Formula & Space group & Theory & Result \\
\hline
Ta3V2B3 & P63/mcm & DFT (PBE) & density ρ 11.58 g/cm3; decomposition energy (negative if stable) 195 meV per atom; E_coh 7.26 eV/atom; total DOS at the Fermi energy 0.64 per eV per atom \\
TlAlSi2Te6 & P1, triclinic & DD-r2SCANH with spin-orbit coupling & DD-r2SCANH minimum direct gap minus fundamental gap 0.35 eV \\